monoclinic lithium carbonate, on the r2SCAN structure
functional: AFQMC
cohesive energy: 5.23 eV per atom